Computed values

Task: estimate the DFT-HSE06 result for a Rb$_2$AgNbS$_4$(001) slab [Fddd] (top layer Rb, then 2 S, from the bulk band edges).
Answer: E$_{vac}$ − E$_{VBM}$ 5.30 eV

Task: estimate the DFT-r2SCAN result for a (11$\bar{2}$0) slab of Er(OH)$_3$ (erbium hydroxide) [P6$_3$/m] (top layer 2 H, then O and O, from the bulk band edges) (remark: 4f levels left out).
Answer: E$_{vac}$ − E$_{VBM}$ 5.77 eV

Task: estimate the DFT-HSE06 result for a Ca$_2$CoTeO$_6$(001) slab [P2$_1$/c] (top layer half a plane of Ca$_2$O$_2$, then 2 O, from the bulk band edges).
Answer: E$_{vac}$ − E$_{VBM}$ 4.78 eV

Task: estimate the r2SCAN+rVV10 result for the (11-20) surface of CH3O3PPb [R-3] (ending in H over half a plane of H and C, from the bulk band edges).
Answer: E$_{vac}$ − E$_{VBM}$ 6.35 eV

Task: estimate the DFT-HSE06 result for a HfTi$_2$Pt$_4$Sb$_4$(101) slab [I$\bar{4}$2m] (top layer half a plane of Sb, then Pt, from the bulk band edges).
Answer: E$_{vac}$ − E$_{VBM}$ 5.01 eV

Task: estimate the r2SCAN+rVV10 result for a ZnInGaSe$_4$(001) slab [I$\bar{4}$] (top layer half a plane of In, then 2 Se, from the bulk band edges).
Answer: E$_{vac}$ − E$_{VBM}$ 5.72 eV

In the lab, BaSe (cubic, Fm-3m) shows a surface ionisation energy of 4.7 eV (298 K, photoelectric threshold).
Task: estimate the r2SCAN+rVV10 result for a rock salt barium selenide(110) slab (top layer BaSe, then BaSe, from the bulk band edges).
Answer: E$_{vac}$ − E$_{VBM}$ 4.59 eV

Task: estimate the DFT-r2SCAN result for a (112) slab of Sr$_3$SiO$_5$ (tristrontium silicate) [I4/mcm] (top layer half a plane of Sr, then O, from the bulk band edges).
Answer: E$_{vac}$ − E$_{VBM}$ 2.65 eV

Task: estimate the r2SCAN+rVV10 result for an AlSiO$_3$(10$\bar{1}$0) slab [P$\bar{3}$1m].
Answer: E$_{vac}$ − E$_{VBM}$ 6.10 eV

Task: estimate the r2SCAN+D3(BJ)+SOC result for a Ga$_4$NP$_2$As(11$\bar{2}$0) slab [P3m1] (t$_{film}$ = 5.6 Å).
Answer: E$_{vac}$ − E$_{VBM}$ 5.59 eV

Task: estimate the DFT-HSE06 result for a (NH$_4$)$_3$Ga$_2$(PO$_4$)$_3$(20$\bar{1}$) slab [C2/c] (top layer O, then O, O and 3 H, from the bulk band edges).
Answer: E$_{vac}$ − E$_{VBM}$ 8.57 eV

Task: estimate the DFT-HSE06 result for an ordered Ba$_{0.5}$Sr$_{0.5}$As(11$\bar{2}$0) slab [P$\bar{6}$2m] (top layer half a plane of Sr, then 2 Ba, from the bulk band edges).
Answer: E$_{vac}$ − E$_{VBM}$ 2.82 eV

Task: estimate the HISS+SOC result for the (0001) surface of YF3 [P-3c1] (3.5 Å film).
Answer: E$_{vac}$ − E$_{VBM}$ 10.94 eV

Q: What does DFT-HSE06 give for the (001) surface of Rb2Se5 [P212121] (ending in Rb over Se, from the bulk band edges)?
A: The E$_{vac}$ − E$_{VBM}$ is 4.11 eV.

Q: What does r2SCAN+U give for the (011) surface of Ba2FeO4 [P21/c] (ending in O over BaO2, from the bulk band edges)?
A: The E$_{vac}$ − E$_{VBM}$ is 4.38 eV.

Q: What does rVV10 give for a two-dimensional crystal of In$_3$Ga$_3$STe$_5$ [Cm] (2L) (remark: doubtful)?
A: The E$_{vac}$ − E$_{VBM}$ is 5.14 eV.